* KSbO3 in R-3: r2SCAN meta-GGA magnetic moment 0.00 μB per formula unit
* Ag2ZnGeTe2Se2 in C2: r2SCAN+rVV10 magnetic moment 0.00 μB per formula unit
* Y2TiSnO6 in P2_1/m: r2SCAN+rVV10 magnetic moment 0.00 μB per formula unit
* La2HgO4 in C2/m: r2SCAN meta-GGA magnetic moment 0.00 μB per formula unit
* Zn3(PO4)2 in C2/c: r2SCAN+rVV10 magnetic moment 0.00 μB per formula unit
* LuHfCuAl3 in R3m: r2SCAN meta-GGA magnetic moment 0.70 μB per formula unit
* Ti2VSn2S10 in C2/m: HSEsol (remark: another spin order may be lower) magnetic moment 1.00 μB per formula unit
* BaCu in P6/mmm: r2SCAN meta-GGA magnetic moment 0.00 μB per formula unit
* FeTe in I4/m: HSE06 hybrid DFT (remark: another spin order may be lower) magnetic moment 3.50 μB per formula unit
* SrCaMn4P4 in Cmmm: PBEsol+SOC (remark: another spin order may be lower) magnetic moment 4.78 μB per formula unit
* FePt5 in P-3m1: DFT (PBEsol) (remark: another spin order may be lower) magnetic moment 3.57 μB per formula unit
* TiCr2In in Pmma: r2SCAN meta-GGA magnetic moment 0.00 μB per formula unit
* Bi2MoO6 in Aea2: HSE06 hybrid DFT magnetic moment 0.00 μB per formula unit
* Cr2(PO4)Br in P2_1/c: r2SCAN+U magnetic moment 0.00 μB per formula unit
* Sr2Pd2FeRuGe4 in C222: optB86b-vdW (remark: doubtful) magnetic moment 0.00 μB per formula unit
* SbTe2 in P-3m1: vdW-DF-cx magnetic moment 0.00 μB per formula unit
* Ce2USe5 in Pnma: r2SCAN+rVV10 magnetic moment 4.0 μB per formula unit
* CdAlCl4 in P-3: r2SCAN meta-GGA magnetic moment 0.00 μB per formula unit
* beta1-NiZn: r2SCAN meta-GGA magnetic moment 0.00 μB per formula unit
* Rb2Np3Te6 in C2/m: r2SCAN meta-GGA magnetic moment 11.0 μB per formula unit
* TaRh2Zn in I4/mmm: r2SCAN meta-GGA magnetic moment 0.00 μB per formula unit
* defect chalcopyrite HgIn2Se4: HSE06 hybrid DFT magnetic moment 0.00 μB per formula unit
* TmOF in P2_1/c: r2SCAN meta-GGA (remark: 4f moments left out) magnetic moment 0.00 μB per formula unit
* Fe2PBr in R-3m: DFT-LDA (remark: another spin order may be lower) magnetic moment 1.94 μB per formula unit
* CuMgSnVO6 in P2_1/c: r2SCAN+U magnetic moment 0.00 μB per formula unit
* Cu2MgSiTe4 in I-42m: r2SCAN+rVV10 magnetic moment 0.00 μB per formula unit
* Li2FeGeSe4 in Pmn2_1: DFT (PBEsol) (remark: another spin order may be lower) magnetic moment 4.0 μB per formula unit
* A15 V3Ga: OFR2 (remark: other calculations of this phase find no net moment) magnetic moment 1.09 μB per formula unit
* Ti3MnS6 in R-3: DFT (PBEsol) magnetic moment 2.9 μB per formula unit
* RbHoS2 in R-3m: PBEsol+SOC (remark: not the ground state) magnetic moment 3.87 μB per formula unit
* Rb2GaWF6 in Fm-3m: r2SCAN+U magnetic moment 0.00 μB per formula unit
* ZrCoB4 in Pbam: r2SCAN meta-GGA magnetic moment 0.00 μB per formula unit